Formula & Space group & Theory & Remark & K/μ & vl [km/s] & Transverse sound velocity [km/s] & Mean sound velocity vm [km/s] & Debye temperature (ΘD) [K] & Minimum lattice contribution to the thermal conductivity [W/(m·K)] \\
\hline
manganese(IV) fluoride (MnF4) & P2_1/c, monoclinic & r2SCAN+U+rVV10 & - & 1.34 & 3.89 & 2.38 & 2.63 & 345 & 0.94 \\
NbPd5Ag2 & I4/mmm, tetragonal & r²SCAN & metallic, and in good metals electrons carry most of the heat & 2.72 & 4.68 & 2.32 & 2.61 & 310 & 0.83 \\
C11H13NO & P21 & r2SCAN+rVV10 & - & 2.02 & 3.76 & 2.05 & 2.29 & 334 & 1.0 \\
ordered Mg0.5Hg0.5Se & P3m1, trigonal & r2SCAN+rVV10 & - & 3.69 & 3.48 & 1.55 & 1.75 & 173 & 0.40 \\
MnAl10 & Fd-3m, cubic & r²SCAN & metallic, and in good metals electrons carry most of the heat & 1.93 & 6.92 & 3.83 & 4.27 & 499 & 1.3 \\
LaIr4Ge2 & P4_2/mnm, tetragonal & r²SCAN & metallic, and in good metals electrons carry most of the heat & 2.49 & 4.63 & 2.37 & 2.65 & 307 & 0.79 \\
Sr3Zn2In2 & C2/m, monoclinic & r²SCAN & metallic, and in good metals electrons carry most of the heat & 2.70 & 3.15 & 1.57 & 1.76 & 167 & 0.35 \\
NbV6Mo5 & Cmmm, orthorhombic & r²SCAN & metallic, and in good metals electrons carry most of the heat & 4.98 & 5.83 & 2.32 & 2.63 & 321 & 0.98 \\
Ca4AgSnN2 & Amm2, orthorhombic & r²SCAN & metallic, and in good metals electrons carry most of the heat & 1.72 & 4.77 & 2.73 & 3.03 & 326 & 0.74 \\
La2Pt6Al & P-3m1 & r²SCAN & metallic, and in good metals electrons carry most of the heat & 3.23 & 3.87 & 1.81 & 2.04 & 228 & 0.59 \\
NaMoSbO5 & P21/c & r²SCAN & - & 2.13 & 4.04 & 2.17 & 2.42 & 286 & 0.73 \\
CoIr & Pmmn, orthorhombic & r²SCAN & metallic, and in good metals electrons carry most of the heat & 2.10 & 5.29 & 2.85 & 3.19 & 405 & 1.1 \\
MnFe2Ge2 & Pmma, orthorhombic & r²SCAN & metallic, and in good metals electrons carry most of the heat & 1.57 & 5.28 & 3.10 & 3.43 & 423 & 1.1 \\
ZrTi4Ni2 & Cmmm, orthorhombic & r²SCAN & metallic, and in good metals electrons carry most of the heat & 3.20 & 5.74 & 2.69 & 3.03 & 356 & 0.96 \\
La4BiSbSe2 & P2/m, monoclinic & r2SCAN+rVV10 & metallic, and in good metals electrons carry most of the heat & 1.82 & 4.03 & 2.27 & 2.52 & 237 & 0.48 \\
Rb2TiF6 & P63mc & r²SCAN & - & 2.04 & 3.32 & 1.81 & 2.02 & 235 & 0.59 \\